DFT results

formula & space group & case & functional & lowest optical phonon at the zone centre (negative if imaginary) [cm⁻¹] & mean lattice thermal conductivity at 300 K [W/(m K)] & lattice thermal conductivity across the c axis at 300 K [W/(m K)] & lattice thermal conductivity along the c axis at 300 K [W/(m K)] & mean lattice thermal conductivity at 300 K with a single isotope of each element [W/(m K)] \\
\hline
GaAl$_2$Sb$_3$ & P3m1, trigonal & pressurized to 4 GPa & DFT-r2SCAN & 38.13 & 39.89 & 41.09 & 37.51 & 40.84 \\